Calculated properties

[r2SCAN] hexagonal Co3CrSc2 in P63/mmc, no. 194: Sc-site Vzz = -0.73 ×10²¹ V/m², asymmetry parameter of the electric field gradient at Sc = 0.00, Sc NQCC (absolute value) = 3.88 MHz, highest ν_NQR(Sc) = 0.832 MHz, Cr-site Vzz = -5.26 ×10²¹ V/m², asymmetry parameter of the electric field gradient at Cr = 0.00
[r2SCAN] tetragonal CdF12Hg4 in I4/mmm, no. 139: Cd-site Vzz = -1.29 ×10²¹ V/m², asymmetry parameter of the electric field gradient at Cd = 0.00
[r2SCAN] monoclinic Pd3Pt4Ta2 in C2/m, no. 12: Ta-site Vzz = 7.48 ×10²¹ V/m², asymmetry parameter of the electric field gradient at Ta = 1, Ta NQCC (absolute value) = 573 MHz, highest ν_NQR(Ta) = 110 MHz
[r2SCAN+rVV10] rhombohedral FeY in R-3m, no. 166: Y-site Vzz = 2.03 ×10²¹ V/m², asymmetry parameter of the electric field gradient at Y = 0.00, Fe-site Vzz = 5.58 ×10²¹ V/m², asymmetry parameter of the electric field gradient at Fe = 0.00
[r2SCAN+rVV10] CsAgScCl6 in C2: Sc-site Vzz = -1.82 ×10²¹ V/m², asymmetry parameter of the electric field gradient at Sc = 0.62, Sc NQCC (absolute value) = 9.71 MHz, highest ν_NQR(Sc) = 1.99 MHz
[r2SCAN+rVV10] triclinic C16H15Cl2NO2S in P-1, no. 2: N-site Vzz = -11.4 ×10²¹ V/m², asymmetry parameter of the electric field gradient at N = 0.11, N NQCC (absolute value) = 5.62 MHz, highest ν_NQR(N) = 4.36 MHz, S-site Vzz = 5.13 ×10²¹ V/m², asymmetry parameter of the electric field gradient at S = 0.16
[r2SCAN] tetragonal AlO4P in I-4, no. 82: O-site Vzz = 10.4 ×10²¹ V/m², asymmetry parameter of the electric field gradient at O = 0.13, O NQCC (absolute value) = 6.47 MHz, highest ν_NQR(O) = 1.93 MHz
[r2SCAN+rVV10] rhombohedral Bi3Rb3S8U in R-3m, no. 166: Rb-site Vzz = -5.46 ×10²¹ V/m², asymmetry parameter of the electric field gradient at Rb = 0.39, Rb NQCC (absolute value) = 17.6 MHz, highest ν_NQR(Rb) = 9.04 MHz, Bi-site Vzz = 7.22 ×10²¹ V/m², asymmetry parameter of the electric field gradient at Bi = 0.85
[r2SCAN] monoclinic Cu2Sr4Zn3 in C2/m, no. 12: Cu-site Vzz = 3.92 ×10²¹ V/m², asymmetry parameter of the electric field gradient at Cu = 0.04, Cu NQCC (absolute value) = 20.8 MHz, highest ν_NQR(Cu) = 10.4 MHz
[r2SCAN+U] triclinic Ca2CuF8Pb in P-1, no. 2: Ca-site Vzz = -1.53 ×10²¹ V/m², asymmetry parameter of the electric field gradient at Ca = 0.65, Ca NQCC (absolute value) = 1.50 MHz, highest ν_NQR(Ca) = 0.308 MHz, Pb-site Vzz = 10.6 ×10²¹ V/m², asymmetry parameter of the electric field gradient at Pb = 0.93
[r2SCAN+U] Li2TlCoO4 in I-42m: Co-site Vzz = -16.6 ×10²¹ V/m², asymmetry parameter of the electric field gradient at Co = 0.00, Co NQCC (absolute value) = 169 MHz, highest ν_NQR(Co) = 36.2 MHz, O-site Vzz = 7.25 ×10²¹ V/m², asymmetry parameter of the electric field gradient at O = 0.62
[r2SCAN+U] tetragonal CoLi2O4Sr in I-42m, no. 121: Li-site Vzz = 0.32 ×10²¹ V/m², asymmetry parameter of the electric field gradient at Li = 0.00, Li NQCC (absolute value) = 0.310 MHz, highest ν_NQR(Li) = 0.155 MHz, Sr-site Vzz = -0.77 ×10²¹ V/m², asymmetry parameter of the electric field gradient at Sr = 0.00
[r2SCAN] rhombohedral AuFO2Sr2 in R-3m, no. 166: Sr-site Vzz = 14.9 ×10²¹ V/m², asymmetry parameter of the electric field gradient at Sr = 0.00, Sr NQCC (absolute value) = 110 MHz, highest ν_NQR(Sr) = 18.4 MHz, O-site Vzz = 11.4 ×10²¹ V/m², asymmetry parameter of the electric field gradient at O = 0.00
[r2SCAN+U] monoclinic Ni3O6Te in P21/c, no. 14: Te-site Vzz = 4.73 ×10²¹ V/m², asymmetry parameter of the electric field gradient at Te = 0.63
[r2SCAN] orthorhombic Ba3NaNd3O20Si6 in Ama2, no. 40: Na-site Vzz = -0.78 ×10²¹ V/m², asymmetry parameter of the electric field gradient at Na = 0.75, Na NQCC (absolute value) = 1.96 MHz, highest ν_NQR(Na) = 1.07 MHz
[r2SCAN+rVV10] NaLiTlCl3 in P21/m: Na-site Vzz = -0.148 ×10²¹ V/m², asymmetry parameter of the electric field gradient at Na = 0.73, Na NQCC (absolute value) = 0.373 MHz, highest ν_NQR(Na) = 0.202 MHz, Li-site Vzz = 0.05 ×10²¹ V/m², asymmetry parameter of the electric field gradient at Li = 0.08
[r2SCAN] orthorhombic MgNiZn in Imma, no. 74: Mg-site Vzz = 0.44 ×10²¹ V/m², asymmetry parameter of the electric field gradient at Mg = 0.57, Mg NQCC (absolute value) = 2.14 MHz, highest ν_NQR(Mg) = 0.608 MHz, Ni-site Vzz = -5.00 ×10²¹ V/m², asymmetry parameter of the electric field gradient at Ni = 0.02
[r2SCAN] tetragonal Hf4In3V in P4/mmm, no. 123: V-site Vzz = 4.01 ×10²¹ V/m², asymmetry parameter of the electric field gradient at V = 0.00, V NQCC (absolute value) = 5.04 MHz, highest ν_NQR(V) = 1.08 MHz
[r2SCAN] tetragonal AsCuGeHf in P4/nmm, no. 129: Hf-site Vzz = 2.75 ×10²¹ V/m², asymmetry parameter of the electric field gradient at Hf = 0.00, Hf NQCC (absolute value) = 224 MHz, highest ν_NQR(Hf) = 48.1 MHz, Cu-site Vzz = 1.42 ×10²¹ V/m², asymmetry parameter of the electric field gradient at Cu = 0.00
[r2SCAN] triclinic CuF8InNa2 in P-1, no. 2: Na-site Vzz = 0.39 ×10²¹ V/m², asymmetry parameter of the electric field gradient at Na = 0.80, Na NQCC (absolute value) = 0.980 MHz, highest ν_NQR(Na) = 0.540 MHz, Cu-site Vzz = -25.5 ×10²¹ V/m², asymmetry parameter of the electric field gradient at Cu = 0.05
[r2SCAN] tetragonal Ir2NiV in P4/mmm, no. 123: V-site Vzz = -1.81 ×10²¹ V/m², asymmetry parameter of the electric field gradient at V = 0.00, V NQCC (absolute value) = 2.28 MHz, highest ν_NQR(V) = 0.488 MHz, Ni-site Vzz = -0.60 ×10²¹ V/m², asymmetry parameter of the electric field gradient at Ni = 0.00
[r2SCAN+U] rhombohedral Fe3Cm(BO3)4 in R32, no. 155: Fe-site Vzz = -1.50 ×10²¹ V/m², asymmetry parameter of the electric field gradient at Fe = 0.14
[r2SCAN] hexagonal MgPd2Sb in P63/mmc, no. 194: Mg-site Vzz = 2.78 ×10²¹ V/m², asymmetry parameter of the electric field gradient at Mg = 0.00, Mg NQCC (absolute value) = 13.4 MHz, highest ν_NQR(Mg) = 4.02 MHz, Pd-site Vzz = -2.84 ×10²¹ V/m², asymmetry parameter of the electric field gradient at Pd = 0.00
[r2SCAN] CeNiC2 in Amm2: Ni-site Vzz = 1.42 ×10²¹ V/m², asymmetry parameter of the electric field gradient at Ni = 0.21, Ni NQCC (absolute value) = 5.57 MHz, highest ν_NQR(Ni) = 2.81 MHz, C-site Vzz = -2.76 ×10²¹ V/m², asymmetry parameter of the electric field gradient at C = 0.15